First-principles data

Compound; Space group; Case; Functional; Result
CuMoO₄-III; -; -; DFT (r2SCAN); "CB effective mass me* at 25° from the a* direction 2.3 m₀; electron effective mass at 34° from the normal to the ac plane 5.1 m₀; electron m* at 33° relative to the c axis 23 m₀"
AgCuGa2Te2Se2; C2; -; r2SCAN+rVV10 and r2SCAN; "C11 92.7 GPa; C12 49.3 GPa; C13 31.5 GPa; C22 76.4 GPa; C23 50.5 GPa; C33 99.7 GPa"
AgO₆PbSe₂; C2/c, monoclinic; -; DFT (r2SCAN); "mean Bader atomic volume of silver 18.2 Å3; mean Bader atomic volume of lead 21.4 Å3; mean Bader atomic volume of selenium 16.2 Å3; mean Bader atomic volume of oxygen 15.3 Å3"
V4NiGa3; P-4m2; double counting: fixed, bands: pbesol, kelvin: 600; PBEsol+DMFT at 600 K with a fixed double counting, paramagnetic; "band gap of the paramagnetic state from DMFT 0.0 eV; DFT+DMFT mass enhancement factor 1.44; Sommerfeld coefficient γ per formula unit from DMFT 35.9 mJ/(mol K²); largest long-lived local moment of the paramagnet along a single axis from dynamical mean-field theory 0.39 μ_B; largest DMFT instantaneous on-site magnetic moment (z component) 1.93 μ_B"